When monoclinic La4PtTe2Se in P2/m is calculated with r2SCAN+rVV10, the volume is 31.1 Å³/atom.
We ran r2SCAN+rVV10 on monoclinic Nb2MoSe2S4 in Cm and found that its mean atoms-in-molecules (AIM) charge on Nb is 1.73 e, its mean atoms-in-molecules (AIM) charge on Mo is 1.07 e, its mean atoms-in-molecules (AIM) charge on Se is -0.51 e and its mean atoms-in-molecules (AIM) charge on S is -0.88 e.
When triclinic GaSe2 in P-1 is calculated with r2SCAN + SOC (remark: The undoped crystal's own electrons and holes change the coefficient by 10 μV/K or more up to 10¹⁸ per cm³ at 600 K and up to 10¹⁹ at 900 K, and the second set's often at heavier doping and lower temperature too. Those values, of which some even have their sign reversed, hang on the gap, and on giving electrons and holes the same relaxation time. r2SCAN usually makes a gap too narrow. HSE06 gives these bands a gap of 1.34 eV), the intrinsic Seebeck coefficient along the direction of highest electrical conductivity at 600 K is -508 μV K⁻¹, the intrinsic Seebeck coefficient along the direction of highest electrical conductivity at 900 K is -372 μV K⁻¹, the intrinsic S at T = 600 K along the principal axis with the second-largest σ is -530 μV K⁻¹, the intrinsic S at T = 900 K along the principal axis with the second-largest σ is -365 μV K⁻¹, the intrinsic Seebeck coefficient along the least conductive principal axis at 600 K is -270 μV K⁻¹ and the intrinsic Seebeck coefficient along the least conductive principal axis at 900 K is -256 μV K⁻¹.
We ran r2SCAN+U on orthorhombic CaNiPtO4 in Imma and found that its E_above_hull is 66 meV per atom, its density is 6.82 g/cm^3 and its energy of formation including the spin-orbit interaction is -1.644 eV/atom.
When Ta2AlC on top of O-terminated diamond(100) is calculated with r2SCAN, the specific interface energy γ_i is -3.30 J/m^2.
We ran r2SCAN+rVV10 on monoclinic C9H10AgNO2 in P2_1 and found that its E_above_hull is 170 meV per atom, its cohesive energy per atom is 4.84 eV/atom and its density is 2.14 g/cm^3.
When orthorhombic La3ScS6 in Pnnm (at 600 K) is calculated with r2SCAN, the heat-carrier mean free path (median) is 9.6 nm, the median v_g (heat carriers) is 2.4 km/s and the median relaxation time τ of the heat carriers is 3.8 ps.
We ran r2SCAN+rVV10 on Fm-3m Co2MnSi(110) on Fm-3m CrN(100) and found that its shortest nearest-neighbour distance across the interface is 2.01 Å and its interface dipole Δ is 0.96 eV.
We ran r2SCAN on orthorhombic Fe2Pd3Cu3 in Immm and found that its magnetization M is 0.82 μB/atom.
We ran r2SCAN + SOC on orthorhombic Sr2MgBiP in Cmc2_1 (remark: The undoped crystal's own electrons and holes change the coefficient by 10 μV/K or more up to 10¹⁸ per cm³ at 900 K, and the second set's often at heavier doping and lower temperature too. Those values hang on the gap, and on giving electrons and holes the same relaxation time. r2SCAN usually makes a gap too narrow. HSE06 gives these bands a gap of 0.95 eV) and found that its ratio of a-axis electrical conductivity to relaxation time at 600 K without doping is 0.0025 ×10¹⁸ per Ω m s, its ratio of a-axis electrical conductivity to relaxation time at 900 K without doping is 0.058 ×10¹⁸ per Ω m s, its intrinsic electrical conductivity in the b direction divided by the relaxation time at 600 K is 0.00071 ×10¹⁸ per Ω m s, its intrinsic electrical conductivity in the b direction divided by the relaxation time at 900 K is 0.018 ×10¹⁸ per Ω m s, its σ_cc/τ at zero doping and T = 600 K is 0.00071 ×10¹⁸ per Ω m s and its σ_cc/τ at zero doping and T = 900 K is 0.018 ×10¹⁸ per Ω m s.
We ran r2SCAN with HSE06's shift on glassy Ge–Se (21 at.% Ge and 79 at.% Se) (remark: a learned potential made the glass) and found that its refractive index (1550 nm) is 2.457.
We ran r2SCAN on cubic ZrS2 in Fd-3m and found that its highest zone-center phonon frequency of the computed cell is 330.1 1/cm.
We ran r2SCAN on hexagonal YScGa in P-62m and found that its abs. cross section per particle volume (small sphere in water, 400–700 nm) is 21 μm²/μm³ and its abs. cross section per particle volume (small sphere in water, 700–1350 nm) is 5.4 μm²/μm³.
When hexagonal Mg2Zr3Au3 in P6_3/mcm is calculated with r2SCAN, the single-crystal elastic constant C11 is 193 GPa, the single-crystal elastic constant C12 is 90.3 GPa, the single-crystal elastic constant C13 is 63.2 GPa, the single-crystal elastic constant C33 is 176 GPa and the single-crystal elastic constant C44 is 41.7 GPa.
When the (10-12) surface of BaSrPd2P2 in P-3m1 (ending in P over Pd) is calculated with r2SCAN, the vertical relaxation of surface phosphorus (negative towards the centre of the slab) is -0.26 Å.
When gamma-TiAl in P4/mmm is calculated with EAM (force field), the lowest optical-branch frequency at the BZ center (negative for an imaginary mode) is 272.3 1/cm.
We ran r2SCAN+rVV10 on the CaMg2Bi2(0001) (P-3m1)/NdSF(001) (P4/nmm) interface and found that its ideal work of separation (W_sep) is 0.76 J/m^2 and its shortest nearest-neighbour distance across the interface is 2.50 Å.
When Cu at an interstitial site in glassy aluminum-nitrogen (50 at.% Al and 50 at.% N) is calculated with HSE06 (remark: this method missed its lab check in oxides; a learned potential made the glass), the standard deviation of the vertical +2 → +1 trap level above the valence band edge, taken over sites is 0.48 eV, the standard deviation of the vertical 0 → +1 trap level above the valence band edge, taken over sites is 0.65 eV and the standard deviation of the vertical -1 → 0 trap level above the valence band edge, taken over sites is 0.50 eV.
We ran r2SCAN+U on orthorhombic BiMg2CrO6 in Cmcm and found that its nearest-neighbour bond length d(Cr–O) is 1.67 Å, its nearest-neighbour bond length d(Mg–O) is 1.97 Å and its nearest-neighbour bond length d(Bi–O) is 2.22 Å.
When tetragonal CsAtF in I4/mmm is calculated with r2SCAN+rVV10, the mean atoms-in-molecules (AIM) charge on Cs is 0.87 e, the mean atoms-in-molecules (AIM) charge on At is -0.02 e and the mean atoms-in-molecules (AIM) charge on F is -0.85 e.
When Ba3Pa2As2O5 in I4/mmm is calculated with r2SCAN, the calculated SOC-corrected minimum direct gap is 0.46 eV.
When α-NO2 is calculated with LDA, the lowest optical-branch frequency at the BZ center (negative for an imaginary mode) is 68.89 1/cm.
We ran r2SCAN+rVV10 on CoGa2Se3 in R-3m and found that its maximum local magnetic moment is 1.91 μB and its spontaneous magnetization is 0.00 T.
When LaZn3Al in I4mm (+1.6% uniaxial strain along [110], other dimensions held) is calculated with WC, the calculated electronic band gap is 0.00 eV.